DFT results

formula & space group & method & result \\
\hline
YRh$_{3}$Si$_{2}$ & P6/mmm, no. 191 & r2SCAN & percent change of axes for 1 percent of volume (a) 0.38; percent change of axes for 1 percent of volume (c) 0.23 \\
AgCrSnSe$_{2}$S$_{2}$ & Imm2, no. 44 & r2SCAN & percent change of axes for 1 percent of volume (a) 0.40; percent change of axes for 1 percent of volume (b) 0.26; percent change of axes for 1 percent of volume (c) 0.34 \\
Zn$_{4}$BeS$_{5}$ & I$\bar{4}$m2, no. 119 & r2SCAN & percent change of axes for 1 percent of volume (a) 0.35; percent change of axes for 1 percent of volume (c) 0.30 \\
NbVF$_{6}$ & P$\bar{1}$, no. 2 & r²SCAN+U & percent change of axes for 1 percent of volume (a) 0.52; percent change of axes for 1 percent of volume (b) 0.70; percent change of axes for 1 percent of volume (c) 0.06 \\
ordered GeTe$_{0.5}$S$_{0.5}$ & P2$_{1}$/m, no. 11 & r2SCAN & percent change of axes for 1 percent of volume (a) 0.27; percent change of axes for 1 percent of volume (b) -0.01; percent change of axes for 1 percent of volume (c) 0.71 \\
Bi2Te3 & P-3m1 & r²SCAN+rVV10 & percent change of axes for 1 percent of volume (a) 0.23; percent change of axes for 1 percent of volume (c) 0.54 \\
CaMg$_{3}$O$_{4}$ & Cmmm, no. 65 & r2SCAN & percent change of axes for 1 percent of volume (a) 0.33; percent change of axes for 1 percent of volume (b) 0.33; percent change of axes for 1 percent of volume (c) 0.34 \\
Au$_{3}$SnP$_{7}$ & P2$_{1}$/m, no. 11 & r2SCAN & percent change of axes for 1 percent of volume (a) 0.32; percent change of axes for 1 percent of volume (b) 0.39; percent change of axes for 1 percent of volume (c) 0.30 \\
LiBC & P6$_{3}$/mmc, no. 194 & r2SCAN & percent change of axes for 1 percent of volume (a) 0.18; percent change of axes for 1 percent of volume (c) 0.64 \\
Ta$_{3}$Co$_{5}$B$_{2}$ & P4/mbm, no. 127 & r2SCAN & percent change of axes for 1 percent of volume (a) 0.35; percent change of axes for 1 percent of volume (c) 0.30 \\
ordered In$_{0.5}$Ga$_{1.5}$O$_{3}$ & Cm, no. 8 & r2SCAN & percent change of axes for 1 percent of volume (a) 0.43; percent change of axes for 1 percent of volume (b) 0.28; percent change of axes for 1 percent of volume (c) 0.50 \\